MVS run on HfVSn2S8 (P3m1), (0001) in-plane biaxial strain of +0.5% finished: calculated E_gap = 0.00 eV
r2SCAN+rVV10 run on TiBi4 (P4/mcc) finished: real part of the relative permittivity at 633 nm = -0.48, imaginary dielectric function ε2(633 nm) = 30
r2SCAN run on Sc6RuGe2 (P-62m) finished: reflectance at 450 nm = 48 %, reflectance at 550 nm = 46 %, reflectance at 633 nm = 40 %, reflectance at 650 nm = 39 %
r2SCAN run on Rh2CoAl3 (P-3m1) finished: intrinsic resistivity at 300 K = 4.3 μΩ-cm